First-principles data

Crystal; Space group; Functional; Result
Ni7GaGe2; I4/mmm; r2SCAN; "mean Bader charge (Ni) -0.08 e; mean Bader charge (Ga) 0.41 e; mean Bader charge (Ge) 0.09 e"
NaMn2GaSe4; #31; r2SCAN+rVV10; "mean Bader charge (Na) 0.84 e; mean Bader charge (Mn) 1.13 e; mean Bader charge (Ga) 1.12 e; mean Bader charge (Se) -1.06 e"
Cs2TiPo3O12; #166; r2SCAN; "mean Bader charge (Cs) 0.92 e; mean Bader charge (Ti) 2.38 e; mean Bader charge (Po) 3.04 e; mean Bader charge (O) -1.11 e"
Rb2HgF5; #15; r2SCAN; "mean Bader charge (Rb) 0.92 e; mean Bader charge (Hg) 1.60 e; mean Bader charge (F) -0.69 e"